Calculated properties

rhombohedral Co3PdNi4 intermetallic (R3m, #160), copper dopant on a nickel site (site 2 of 4), with 6.25% copper by DFT-PBEsol => density of states within about 0.4 eV of the Fermi level 1.233 states/eV per atom, spin polarisation near the Fermi level -61.93 %, net spin moment of the cell 30.39 μB, largest spin moment on one atom 1.827 μB